{"compound": "KAgMnI4", "space_group": "No. 82", "method": "r2SCAN+U+rVV10", "number of electrons in occupied 3p states per K atom": 6.0, "centre of gravity of the occupied K 3p states with respect to the top of the valence band [eV]": -13.19, "number of electrons in occupied 4d states per Ag atom": 9.9, "centre of gravity of the occupied Ag 4d states with respect to the top of the valence band [eV]": -2.55, "number of electrons in occupied 3d states per Mn atom": 5.3, "centre of gravity of the occupied Mn 3d states with respect to the top of the valence band [eV]": -4.07}
{"compound": "Y2MnCrO6", "space_group": "No. 14", "system": "at 600 K", "method": "r2SCAN+U", "κ_L,a [W/(m K)]": 3.7, "b-axis lattice thermal conductivity [W/(m K)]": 4.0, "phonon thermal conductivity parallel to c [W/(m K)]": 3.9}